First-principles data

## PdCrLa2As2O2 [No. 115]
r²SCAN results
volume: 18.7 Å³ per atom

## Pd7BiP2 (palladium bismuth phosphide) [No. 139]
r²SCAN results
Pd 4d partial density of states at the Fermi level per eV per Pd atom: 0.37
Bi 6s partial density of states at the Fermi level per eV per Bi atom: 0.12
Bi 6p partial density of states at the Fermi level per eV per Bi atom: 0.51
P 3p partial density of states at the Fermi level per eV per P atom: 0.51

## Ca3MgO4 (calcium magnesium oxide) [No. 65], O vacancy defect, site 4h at 0.26 0 0.5, in the growth that favours it most
r2SCAN with HSE06 band edges results
remark: further charges may be stable
defect formation energy of the +2 charge state for EF at the valence band edge: -5.30 eV
defect formation energy of the +1 charge state for EF at the valence band edge: -2.80 eV
defect formation energy of the 0 charge state for EF at the valence band edge: 1.07 eV

## SiGeC3 [Cm]
HSE06 results
computed bandgap energy: 1.49 eV

## LiInMo3O8 (lithium indium molybdenum oxide) [No. 156], In-on-Li antisite
r2SCAN with HSE06 band edges results
remark: further charges may be stable
number of unpaired spins in charge state +2: 0.00
number of unpaired spins in charge state +1: 1

## Ba2RuO5 (barium ruthenium oxide) [No. 107]
r²SCAN results
electron density-of-states effective mass: 18 mₑ
effective density of states for electrons at T = 300 K: 1.9e+21 per cm³
E_CB2 − E_CB1: 0.00 eV
hole effective mass: 3.5 mₑ
hole DOS mass mdh: 3.2 mₑ
effective density of states in the valence band at 300 K: 1.4e+20 per cm³

## intermetallic Ba3Ni3Ga8 [No. 71]
r²SCAN results
electronic DOS at the Fermi energy: 0.34 per eV per atom

## GaAl3N4 (gallium aluminum nitride) [No. 31], substitutional Mg on the Ga site, in the growth that favours it most
r2SCAN with HSE06 band edges results
remark: further charges may be stable
defect formation energy of the 0 charge state for EF at the valence band edge: 2.04 eV
defect formation energy of the -1 charge state for EF at the valence band edge: 2.96 eV